Computed values

The (11-20) surface of Cu3RuO6 in R-3 was studied in r2SCAN, where its surface energy σ equals 0.8 J/m2.
Sc2CdO4 (302) in Pnma, orthorhombic was studied in r2SCAN, where its surface energy σ equals 1.2 J/m2.